When tetragonal La₂MnAgAs₂O₂ (space group P4̄m2, tetragonal) (temperature: 600 K) is calculated with r2SCAN meta-GGA, the 50% quantile of the κL-weighted phonon frequency distribution for a 100 nm grain size is 76 cm⁻¹ and the 90% quantile of the κL-weighted phonon frequency distribution for a 100 nm grain size is 376 cm⁻¹.
We ran r2SCAN meta-GGA on monoclinic Sr₂PdHfO₆ (space group P2₁/c, monoclinic) (temperature: 600 K) and found that its 50% quantile of the κL-weighted phonon frequency distribution for a 100 nm grain size is 77 cm⁻¹ and its 90% quantile of the κL-weighted phonon frequency distribution for a 100 nm grain size is 398 cm⁻¹.
We ran r2SCAN meta-GGA on SrCuF4 (space group I4/mcm) (at 300 K) and found that its 50% quantile of the κL-weighted phonon frequency distribution for a 100 nm grain size is 65 cm⁻¹ and its 90% quantile of the κL-weighted phonon frequency distribution for a 100 nm grain size is 180 cm⁻¹.
When monoclinic vanadyl hydroxide (VO(OH)₂) (space group C2/c, monoclinic) (temperature: 600 K) is calculated with r2SCAN+U+rVV10, the 50% quantile of the κL-weighted phonon frequency distribution for a 100 nm grain size is 131 cm⁻¹ and the 90% quantile of the κL-weighted phonon frequency distribution for a 100 nm grain size is 496 cm⁻¹.
When monoclinic Na₂Pr₄O₂Cl₉ (space group P2₁/m, monoclinic) (temperature: 300 K) is calculated with r2SCAN meta-GGA, the 50% quantile of the κL-weighted phonon frequency distribution for a 100 nm grain size is 38 cm⁻¹ and the 90% quantile of the κL-weighted phonon frequency distribution for a 100 nm grain size is 412 cm⁻¹.
When ZnMnP2O7 (space group P21/c) (at 300 K) is calculated with r2SCAN+U, the 50% quantile of the κL-weighted phonon frequency distribution for a 100 nm grain size is 69 cm⁻¹ and the 90% quantile of the κL-weighted phonon frequency distribution for a 100 nm grain size is 205 cm⁻¹.
When Ba2Mg3H10 (space group C2/m) (at 300 K) is calculated with r2SCAN meta-GGA, the 50% quantile of the κL-weighted phonon frequency distribution for a 100 nm grain size is 56 cm⁻¹ and the 90% quantile of the κL-weighted phonon frequency distribution for a 100 nm grain size is 271 cm⁻¹.
When GeP2 (space group Pbam) (at 300 K) is calculated with r2SCAN+rVV10, the 50% quantile of the κL-weighted phonon frequency distribution for a 100 nm grain size is 97 cm⁻¹ and the 90% quantile of the κL-weighted phonon frequency distribution for a 100 nm grain size is 197 cm⁻¹.